Boltzmann transport with scattering in proportion to the density of states (r²SCAN's bands fitted to HSE06's, with spin-orbit coupling) gives SrO2 (C2/c) a Seebeck coefficient with 10²¹ electrons per cm³ at 600 K, with scattering in proportion to the density of states of -121 μV/K and a Seebeck coefficient with 10²¹ holes per cm³ at 600 K, with scattering in proportion to the density of states of 202 μV/K.